crystal; space group; system; theory; result
chalcostibite CuSbS2; Pnma; cobalt substituting for copper (CoCu); r²SCAN+rVV10 with HSE06 band edges; "no-phonon line energy for hole trapping by the defect in charge state 0 1.00 eV; Franck–Condon shift for hole capture at charge 0 0.21 eV; average phonon energy for hole capture in charge state 0 20 meV; lower limit of the Huang-Rhys parameter for hole capture at q = 0 10.6; classical hole capture barrier (q = 0) 0.75 eV; Eem (radiative h⁺ capture, initial charge 0) 0.79 eV"
Fe3VSe4; P-4; -; r2SCAN; "me* (∥ ab) 2.2 m_e; c-axis electron effective mass 5.9 m_e"
Pd2Co8Ni; C2/m; -; r2SCAN; mean bond length at the Pd site for 12-fold coordination 2.604 Å
Tl2H2Se; C2/m; -; r²SCAN+rVV10; "EFG tensor eigenvalue Vzz for Tl -10.6 ×10²¹ V/m²; Tl quadrupolar asymmetry parameter ηQ 0.04; EFG tensor eigenvalue Vzz for H 3.22 ×10²¹ V/m²; H quadrupolar asymmetry parameter ηQ 0.00; size of the H NMR quadrupolar coupling CQ 0.222 MHz; maximum hydrogen nuclear quadrupole resonance (NQR) frequency 0.167 MHz"